First-principles data

tetragonal Mn₄P₂Sc (space group P4₂/mnm, tetragonal) / r2SCAN meta-GGA / bare conduction-electron plasma energy Ep 2.02 eV / smallest principal Drude plasma energy ħω_p 1.84 eV / position of the lowest plasmon resonance 19.51 eV / solar-weighted absorptance of an optically thick sample 47 % / luminous transmittance of a 10 nm thick film 23 % / hyperbolic bandwidth 0.00 eV
PrZnSbO (space group P4/nmm), at 300 K / r2SCAN meta-GGA / phonon frequency below which 50% of the heat is carried for a grain size of 100 nm 67 cm^-1 / phonon frequency below which 90% of the heat is carried for a grain size of 100 nm 359 cm^-1
zircon-type ScPO4 (space group I41/amd), Cl on O's site / r²SCAN with HSE06 band edges / (−1/+1) level relative to the valence band maximum 4.40 eV / (−1/+1) level's depth below the conduction band minimum 2.30 eV
amorphous ZrO2, Pd on Zr's site, mean over sites / HSE06 hybrid DFT (remark: this method failed its lab check; a learned potential made the glass) / effective correlation energy U for charge state -1 0.12 eV / effective correlation energy U for charge state -2 1.70 eV / effective correlation energy U for charge state -3 0.02 eV
cubic Mn₄MoSc (space group F4̄3m, cubic) / r2SCAN meta-GGA / electron occupation of the 3d subshell per scandium atom 1.9 / band center ε_3d − EF of occupied Sc states -1.82 eV / electron occupation of the 4d subshell per molybdenum atom 5.6 / band center ε_4d − EF of occupied Mo states -1.56 eV / electron occupation of the 3d subshell per manganese atom 5.7 / band center ε_3d − EF of occupied Mn states -2.89 eV
La2CuAu3Ga4 (space group P-4m2) / r2SCAN meta-GGA / electron occupation of the 5d subshell per gold atom 9.5 / band center ε_5d − EF of occupied Au states -5.27 eV / electron occupation of the 4s subshell per gallium atom 1.3 / band center ε_4s − EF of occupied Ga states -6.49 eV / electron occupation of the 4p subshell per gallium atom 2.3 / band center ε_4p − EF of occupied Ga states -2.88 eV
Ti3Pt2Ga4 (space group C2/m) / r2SCAN meta-GGA / total spin magnetic moment with spin-orbit coupling 0.30 μB per formula unit
WSi₂ in contact with GaAs(001) / r2SCAN meta-GGA / interfacial energy γ 2.37 J/m2
I4/mmm In(001) on P6322 Ni3N(0001), fit 3 / r²SCAN+rVV10 / work of interfacial separation 2.85 J/m2 / minimum interfacial distance 2.51 Å / junction contact potential -1.17 eV
rhombohedral Br₈CoMg₃ (space group R3̄m, rhombohedral) / r²SCAN+U+rVV10 / Co quadrupolar coupling magnitude 82.3 MHz / frequency of the uppermost Co NQR line 17.6 MHz
AuGa3O6 (space group P21/c) / HSE06 hybrid DFT / formation energy -1.42 eV per atom
orthorhombic Al₃Ni₅ (space group Pbam, orthorhombic) / r2SCAN meta-GGA / mean Bader basin volume V_Bader of Ni 14.9 Å3 / mean Bader basin volume V_Bader of Al 5.4 Å3